First-principles data

[r2SCAN+rVV10] Mn(O2)F4 (space group P-1): ΔE_hull = 77 meV atom⁻¹, atomization energy per atom = 3.62 eV per atom, Fermi-level density of states = 0.32 per eV per atom, unenhanced Sommerfeld coefficient γ = 5.25 mJ/(mol K²), density = 3.08 g/cc
[r²SCAN] HfZrP2 (space group P-6m2): ΔE_hull = 0.0 meV atom⁻¹, atomization energy per atom = 6.20 eV per atom, Fermi-level density of states = 0.29 per eV per atom, unenhanced Sommerfeld coefficient γ = 2.72 mJ/(mol K²), density = 7.51 g/cc, energy of formation including the spin-orbit interaction = -1.498 eV per atom
[r²SCAN] EuGa2 (space group P6/mmm): ΔE_hull = 0.0 meV atom⁻¹, atomization energy per atom = 3.26 eV per atom, Fermi-level density of states = 0.95 per eV per atom, unenhanced Sommerfeld coefficient γ = 6.69 mJ/(mol K²), density = 6.79 g/cc
[r²SCAN] Y8ZnC4 (space group C2/m): ΔE_hull = 103 meV atom⁻¹, atomization energy per atom = 5.31 eV per atom, Fermi-level density of states = 0.42 per eV per atom, unenhanced Sommerfeld coefficient γ = 12.9 mJ/(mol K²), density = 4.80 g/cc
[r²SCAN] K2Cu3CdF12 (space group R-3m): ΔE_hull = 12 meV atom⁻¹, atomization energy per atom = 3.58 eV per atom, Fermi-level density of states = 0.22 per eV per atom, unenhanced Sommerfeld coefficient γ = 9.2 mJ/(mol K²), density = 3.89 g/cc
[r²SCAN] TmMnGe (space group P-62m): ΔE_hull = 13 meV atom⁻¹, Fermi-level density of states = 0.71 per eV per atom, unenhanced Sommerfeld coefficient γ = 5.01 mJ/(mol K²), density = 8.60 g/cc, net moment of the non-4f electrons = 0.00 μB per formula unit
[r²SCAN] SrPd12P6 (space group R-3m): ΔE_hull = 73 meV atom⁻¹, atomization energy per atom = 4.30 eV per atom, Fermi-level density of states = 0.58 per eV per atom, unenhanced Sommerfeld coefficient γ = 25.8 mJ/(mol K²), density = 8.31 g/cc
[r²SCAN] La2Pt3Zn6 (space group P-62m): ΔE_hull = 55 meV atom⁻¹, atomization energy per atom = 3.77 eV per atom, Fermi-level density of states = 0.43 per eV per atom, unenhanced Sommerfeld coefficient γ = 11.0 mJ/(mol K²), density = 9.93 g/cc, energy of formation including the spin-orbit interaction = -0.683 eV per atom
[r²SCAN] Zr5Al3P (space group P63/mcm): ΔE_hull = 59 meV atom⁻¹, atomization energy per atom = 5.44 eV per atom, Fermi-level density of states = 0.68 per eV per atom, unenhanced Sommerfeld coefficient γ = 14.49 mJ/(mol K²), density = 5.26 g/cc
[r²SCAN] WCoPt2 (space group I4/mmm): ΔE_hull = 105 meV atom⁻¹, atomization energy per atom = 6.17 eV per atom, Fermi-level density of states = 0.80 per eV per atom, unenhanced Sommerfeld coefficient γ = 7.52 mJ/(mol K²), density = 18.46 g/cc, energy of formation including the spin-orbit interaction = -0.144 eV per atom
[r²SCAN] NaEu2O3 (space group Immm): ΔE_hull = 0.0 meV atom⁻¹, atomization energy per atom = 5.15 eV per atom, Fermi-level density of states = 1.01 per eV per atom, unenhanced Sommerfeld coefficient γ = 14.28 mJ/(mol K²), density = 6.85 g/cc
[r²SCAN] Hf2Fe3Ir (space group R-3m): ΔE_hull = 6 meV atom⁻¹, atomization energy per atom = 6.11 eV per atom, Fermi-level density of states = 0.54 per eV per atom, unenhanced Sommerfeld coefficient γ = 7.62 mJ/(mol K²), density = 13.08 g/cc, energy of formation including the spin-orbit interaction = -0.484 eV per atom